P6/mmm YSi2(10-10) on Fddd Ag2SO4(011); r2SCAN+rVV10; shortest nearest-neighbor distance across the interface: 2.09 Å; interface dipole potential step ΔV: -0.835 eV
Pd(111) on top of MgMoO₄(110); r2SCAN+rVV10; shortest nearest-neighbor distance across the interface: 2.21 Å; interface dipole potential step ΔV: 0.915 eV
Fd-3m C(110) on P3221 SiO2(01-11); r2SCAN+rVV10; shortest nearest-neighbor distance across the interface: 1.40 Å